Formula & Symmetry & Method & Vibrational contribution to the free energy at 50 K [meV atom⁻¹] & Vibrational contribution to the free energy at 100 K [meV atom⁻¹] & Vibrational contribution to the free energy at 200 K [meV atom⁻¹] & Vibrational contribution to the free energy at 298 K [meV atom⁻¹] & Vibrational contribution to the free energy at 600 K [meV atom⁻¹] & Vibrational contribution to the free energy at 1000 K [meV atom⁻¹] \\
\hline
orthorhombic potassium calcium bromide & Pnma & r2SCAN+rVV10 & 18 & 10 & -20 & -62 & -234 & -523 \\
cubic osmium ditelluride & Pa-3 & r²SCAN & 29 & 26 & 7 & -22 & -157 & -394 \\